* Ba3SrN4Cl2 (P1): r²SCAN average bond length from Ba to its 5 closest atoms 2.798 Å